crystal	symmetry	case	method	frequency below which heat is carried (50%) [cm-1]	frequency below which heat is carried (90%) [cm-1]
Rb2PrCl5	Pnma	at 300 K	r2SCAN+rVV10	29	80
Cs2Nb3O5Cl7	C2/c	T/K = 300	r2SCAN+rVV10	199	727
PSe	C2/m	at 600 K	r2SCAN+rVV10	69	149
SrZn2As2	P-3m1	at 300 K	DFT (r2SCAN)	51	120
RbAu(IO3)4	C2	at 300 K	DFT (r2SCAN)	30	158
NdBr3	Cmcm	T/K = 300	r2SCAN+rVV10	41	113
TiAs2O7	P21/c	at 600 K	DFT (r2SCAN)	55	270
Ca2NiPtO6	P2_1/c	T/K = 600	r2SCAN+U	65	199
Y6CrSi2S14	P1	T/K = 600	DFT (r2SCAN)	44	100
Na3LiZnTeO6	C2	T/K = 300	DFT (r2SCAN)	67	179
BaAl2Te2Se2	Cccm	at 300 K	r2SCAN+rVV10	34	131
UB2O6	C2/c	at 300 K	r2SCAN+rVV10	81	670
AlB2-type TiB2	-	T/K = 300	DFT (r2SCAN)	151	292
trippkeite CuAs2O4	-	T/K = 300	DFT (r2SCAN)	153	445
SbPoCl	P63mc	at 300 K	r2SCAN+rVV10	35	99
TiVO3	R3c	T/K = 300	r2SCAN+U	107	240